Computed values

When Sn₄PtIr (P4/mmm, No. 123) is calculated with RPA@r²SCAN, the energy of mixing from PtSn2 and IrSn2 in the Fm-3m structure is -27.22 meV/atom.